Calculated properties

ScNiPdAu in I-4m2, No. 119
functional: r2SCAN
volume-normalized absorption cross section of a small nanosphere in water (400–700 nm): 15 μm²/μm³
volume-normalized absorption cross section of a small nanosphere in water (700–1350 nm): 3.9 μm²/μm³

Co3Zn2 in R-3m
functional: r2SCAN
volume-normalized absorption cross section of a small nanosphere in water (400–700 nm): 14 μm²/μm³
volume-normalized absorption cross section of a small nanosphere in water (700–1350 nm): 3.5 μm²/μm³